Simulation summary

Q: What does r2SCAN give for Sc<sub>11</sub>Os<sub>4</sub> in Fm-3m (remark: metallic, and in good metals electrons carry most of the heat)?
A: The bulk/shear modulus ratio is 3.48, the P-wave velocity V<sub>P</sub> is 4.59 km/s, the S-wave velocity V<sub>S</sub> is 2.09 km/s, the average speed of sound is 2.36 km/s, the Debye temperature is 260 K and the minimum phonon thermal conductivity is 0.67 W/m-K.

Task: estimate the r²SCAN+rVV10 result for Cu<sub>3</sub>AsTe<sub>4</sub> in I-42m (remark: metallic, and in good metals electrons carry most of the heat).
Answer: bulk/shear modulus ratio 2.72, P-wave velocity V<sub>P</sub> 3.81 km/s, S-wave velocity V<sub>S</sub> 1.89 km/s, average speed of sound 2.12 km/s, Debye temperature 213 K and minimum phonon thermal conductivity 0.48 W/m-K

Q: What does r²SCAN+rVV10 give for KAgHfCl<sub>6</sub> in P-31c?
A: The bulk/shear modulus ratio is 3.63, the P-wave velocity V<sub>P</sub> is 2.66 km/s, the S-wave velocity V<sub>S</sub> is 1.19 km/s, the average speed of sound is 1.35 km/s, the Debye temperature is 131 K and the minimum phonon thermal conductivity is 0.30 W/m-K.

Task: estimate the r2SCAN result for Mg<sub>2</sub>PtO<sub>4</sub> in Imma.
Answer: bulk/shear modulus ratio 2.48, P-wave velocity V<sub>P</sub> 6.03 km/s, S-wave velocity V<sub>S</sub> 3.09 km/s, average speed of sound 3.46 km/s, Debye temperature 462 K and minimum phonon thermal conductivity 1.4 W/m-K

Task: estimate the r2SCAN result for CoPt<sub>5</sub>Sb in P4/mmm (remark: metallic, and in good metals electrons carry most of the heat).
Answer: bulk/shear modulus ratio 2.72, P-wave velocity V<sub>P</sub> 4.28 km/s, S-wave velocity V<sub>S</sub> 2.13 km/s, average speed of sound 2.39 km/s, Debye temperature 279 K and minimum phonon thermal conductivity 0.73 W/m-K

Q: What does r2SCAN give for NaZnHP<sub>2</sub>O<sub>7</sub> in P-1?
A: The bulk/shear modulus ratio is 1.83, the P-wave velocity V<sub>P</sub> is 5.77 km/s, the S-wave velocity V<sub>S</sub> is 3.24 km/s, the average speed of sound is 3.61 km/s, the Debye temperature is 487 K and the minimum phonon thermal conductivity is 1.4 W/m-K.

Q: What does r2SCAN give for Al<sub>2</sub>TiO<sub>5</sub> in Cmc2<sub>1</sub>?
A: The bulk/shear modulus ratio is 2.06, the P-wave velocity V<sub>P</sub> is 9.68 km/s, the S-wave velocity V<sub>S</sub> is 5.25 km/s, the average speed of sound is 5.86 km/s, the Debye temperature is 805 K and the minimum phonon thermal conductivity is 2.4 W/m-K.

Task: estimate the r2SCAN result for La<sub>2</sub>Pd<sub>3</sub>InGe<sub>4</sub> in P-4m2 (remark: metallic, and in good metals electrons carry most of the heat).
Answer: bulk/shear modulus ratio 2.70, P-wave velocity V<sub>P</sub> 4.34 km/s, S-wave velocity V<sub>S</sub> 2.16 km/s, average speed of sound 2.42 km/s, Debye temperature 264 K and minimum phonon thermal conductivity 0.65 W/m-K

Q: What does r2SCAN give for La<sub>2</sub>Mg<sub>4</sub>PtCu in Amm2 (remark: metallic, and in good metals electrons carry most of the heat)?
A: The bulk/shear modulus ratio is 1.97, the P-wave velocity V<sub>P</sub> is 4.08 km/s, the S-wave velocity V<sub>S</sub> is 2.25 km/s, the average speed of sound is 2.50 km/s, the Debye temperature is 260 K and the minimum phonon thermal conductivity is 0.58 W/m-K.

Task: estimate the r²SCAN+rVV10 result for Tl<sub>2</sub>CdCl<sub>4</sub> in Pbam.
Answer: bulk/shear modulus ratio 2.17, P-wave velocity V<sub>P</sub> 2.55 km/s, S-wave velocity V<sub>S</sub> 1.36 km/s, average speed of sound 1.52 km/s, Debye temperature 149 K and minimum phonon thermal conductivity 0.32 W/m-K

Q: What does r2SCAN give for Co<sub>3</sub>GaC in Pm-3m (remark: metallic, and in good metals electrons carry most of the heat)?
A: The bulk/shear modulus ratio is 2.01, the P-wave velocity V<sub>P</sub> is 6.65 km/s, the S-wave velocity V<sub>S</sub> is 3.64 km/s, the average speed of sound is 4.06 km/s, the Debye temperature is 554 K and the minimum phonon thermal conductivity is 1.6 W/m-K.

Task: estimate the r2SCAN result for Hf<sub>2</sub>VAl in P4/mmm (remark: metallic, and in good metals electrons carry most of the heat).
Answer: bulk/shear modulus ratio 2.01, P-wave velocity V<sub>P</sub> 4.57 km/s, S-wave velocity V<sub>S</sub> 2.50 km/s, average speed of sound 2.79 km/s, Debye temperature 313 K and minimum phonon thermal conductivity 0.76 W/m-K